Within r²SCAN+rVV10, BaSr2SiO in P4/mmm is found to have a reflectance at 450 nm of 36 %, a reflectance at 550 nm of 36 %, a reflectance at 633 nm of 35 % and a reflectance at 650 nm of 35 %.
Within r²SCAN, Ti4ZnGe7 in I-4m2 is found to have a reflectance at 450 nm of 53 %, a reflectance at 550 nm of 55 %, a reflectance at 633 nm of 53 % and a reflectance at 650 nm of 53 %.